Calculations on TlHgF₃ in Pm3̄m, No. 221 with SevenNet-l3i5 (machine-learned potential) yield a unit-cell volume (5 atoms) of 98.38 Å³ and a volume per atom of 19.68 Å³.

Calculations on BaCaLaNbO6 in Cm with HSE06 yield a unit-cell volume (20 atoms) of 301.7 Å³.

With PBE, we obtain for cubic perovskite EuPdH₃ a unit-cell volume (Z = 1) of 55.10 Å³.

With r2SCAN, we obtain for CdHg2SeTe2 in Cmc21 a unit-cell volume (24 atoms) of 798.1 Å³.

With SevenNet-l3i5 (machine-learned potential), we obtain for L12 Pd₃Au a unit-cell volume of 64.23 Å³, a number of formula units Z of 1 and a volume per atom of 16.06 Å³.

With r2SCAN, we obtain for CaMgFe3Si3N8 in P-4 a unit-cell volume (Z = 1) of 177.9 Å³ and a volume per atom of 11.12 Å³.

With LDA, we obtain for TiAsTe in C2/m, No. 12 a unit-cell volume (Z = 4) of 231.9 Å³.

Calculations on S₆O₁₈ in R3̄, No. 148 with r2SCAN+D4 yield a unit-cell volume (hexagonal axes) of 1014 Å³, a number of atoms in the cell of 72 and a volume per atom of 14.09 Å³.

Calculations on AgCuS in P2₁/m, No. 11 with r2SCAN yield a unit-cell volume of 304.9 Å³ and a number of atoms in the cell of 18.

With EAM (force field), we obtain for C11b TaNi₂ (remark: doubtful: it relaxed to a cell whose proportions differ from the given one's by over 8%) a unit-cell volume (6 atoms) of 76.39 Å³.

Calculations on AlTi₄N₃ MAX phase with r2SCAN yield a unit-cell volume (Z = 2) of 180.0 Å³.

Calculations on PtHfSe₂S₂ in R3̄m, No. 166 with r2SCAN+D4 yield a unit-cell volume (hexagonal axes, Z = 3) of 411.8 Å³ and a volume per atom of 22.88 Å³.

With HISS, we obtain for AgZnInSe3 in P1 a unit-cell volume of 156.2 Å³, a number of formula units Z of 1 and a volume per atom of 26.03 Å³.

Calculations on beta-La with optB88-vdW yield a unit-cell volume of 143.5 Å³ and a number of atoms in the cell of 4.

Calculations on SrMg₇P in I4mm, No. 107 with PBEsol yield a unit-cell volume of 418.0 Å³, a number of formula units Z of 2 and a volume per atom of 23.22 Å³.

With PET-OMAD-S (machine-learned potential), we obtain for AlBAs₂ in P4̄m2, No. 115 a unit-cell volume of 72.16 Å³ and a number of formula units Z of 1.

Calculations on Rb₃Y₃TiS₈ in R3̄m, No. 166 with r2SCAN+rVV10 yield a unit-cell volume (hexagonal axes, 45 atoms) of 1230 Å³.

Calculations on MgZnO2 in P3m1 with PBEsol yield a unit-cell volume (4 atoms) of 47.68 Å³ and a volume per atom of 11.92 Å³.

With PBEsol, we obtain for KAgF₂ in R3̄m, No. 166 a unit-cell volume (hexagonal axes) of 255.0 Å³ and a number of atoms in the cell of 12.

Calculations on Sr₃NiAu in C2/m, No. 12 with r2SCAN yield a unit-cell volume (20 atoms) of 697.0 Å³ and a volume per atom of 34.85 Å³.

With PBEsol, we obtain for cubic SnTe a unit-cell volume of 248.8 Å³, a number of formula units Z of 4 and a volume per atom of 31.10 Å³.

With r2SCAN+U, we obtain for AlWO₄ in P4̄2₁m, No. 113 a unit-cell volume (Z = 4) of 239.5 Å³.

Calculations on Ni₆AlBi in Pmm2, No. 25 with PBEsol yield a unit-cell volume of 97.28 Å³ and a number of formula units Z of 1.

Calculations on Li₂S in Pn3̄m, No. 224 with r2SCAN yield a unit-cell volume of 142.5 Å³, a number of formula units Z of 2 and a volume per atom of 23.75 Å³.

Calculations on Ti₅Se₄ in I4/m, No. 87 with r2SCAN yield a unit-cell volume (18 atoms) of 332.3 Å³.

With HSE06+D3, we obtain for Au₄PaSb₃P₈F₄₈ in P1̄, No. 2 a unit-cell volume (Z = 1) of 1057 Å³.

Calculations on NaMgWN₃ in Pca2₁, No. 29 with r2SCAN yield a unit-cell volume of 342.7 Å³ and a number of formula units Z of 4.

Calculations on CuPdRh₂O₆ in Cmmm, No. 65 with r2SCAN yield a unit-cell volume of 219.0 Å³ and a number of atoms in the cell of 20.

With r2SCAN+U+rVV10, we obtain for CoSnNbO6 in P321 a unit-cell volume (Z = 3) of 285.1 Å³.

With PET-OMat-S+D3(BJ) (machine-learned potential), we obtain for Ba₃ZrTi₂O₉ in Amm2, No. 38 a unit-cell volume of 407.7 Å³ and a number of formula units Z of 2.

Calculations on Ga4C3 in R-3m with HSE06 yield a unit-cell volume (hexagonal axes) of 258.8 Å³ and a number of formula units Z of 3.

With PET-MAD-S 1.6 (machine-learned potential), we obtain for CdZn₃SSe₃ in P3m1, No. 156 a unit-cell volume of 186.8 Å³ and a number of formula units Z of 1.